First-principles data

We ran r2SCAN+rVV10 on KTa₂S₄ (potassium tantalum sulfide) (space group Pm) and found that its volume is 23 Å³/atom.
We ran DFT (PBE) on γ-AlTi (space group P4/mmm) and found that its lowest optical phonon at the zone centre (negative if imaginary) is 262.9 cm⁻¹.
When InScSi₂Se₆ (space group R3) is calculated with r2SCAN+rVV10, the computed Kane energy of the transition across the least direct gap is 0.45 eV and the computed height of the onset of absorption above the band gap is 0.25 eV.
When Nb₈C₇ (niobium carbide) (space group Fm3̄m) is calculated with r2SCAN, from the optical spectrum, the plasma energy of the free electrons is 4.77 eV.